DFT results

At the HSE06 level, AsP5 (Cm) shows a high-frequency dielectric constant of 10.6, a refractive index of 3.26, a birefringence δ of 0.683, a reflectance R (hν < E$_g$) of 0.281 and an α$_{el}$ of 22.6 Å³ per formula unit.
At the HSE06 level, BaIrTeO$_6$ (P312, No. 149) shows a high-frequency dielectric constant of 3.90, a refractive index of 1.98, a birefringence δ of 0.340, a reflectance R (hν < E$_g$) of 0.108 and an α$_{el}$ of 16.4 Å³ per formula unit.
According to r2SCAN, Cs3Y2(NH2)9 (R-3c) (remark: has imaginary modes) has a high-frequency dielectric constant of 2.97, a refractive index of 1.72, a birefringence δ of 0.001, a reflectance R (hν < E$_g$) of 0.071, an α$_{el}$ of 36.9 Å³ per formula unit and a largest ω$_{LO}$ among the polar modes of 3553 cm^-1.
At the r2SCAN level, BaAuSF (Cmme, No. 67) shows a high-frequency dielectric constant of 5.06, an ε$_0$ − ε$_∞$ of 5.79, a refractive index of 2.25, a birefringence δ of 0.444, a reflectance R (hν < E$_g$) of 0.148 and an α$_{el}$ of 12.2 Å³ per formula unit.